SnMgP₂ [I4̄2d] | HSE06 | computed least direct gap: 2.13 eV | computed band gap with spin-orbit coupling: 2.11 eV | density: 3.41 g/cm³ | energy above competing phases: -3 meV/atom